Simulation summary

Q: What does r²SCAN give for cubic IrSnZn in F-43m, cubic?
A: The density is 10.96 g/cm³, the energy above competing phases is 69 meV/atom, the cohesive energy is 4.18 eV/atom and the states at Fermi level is 0.47 per eV per atom.

Task: estimate the r2SCAN+rVV10 result for Y2NCl3 in Ibam.
Answer: net moment 0.00 μB/atom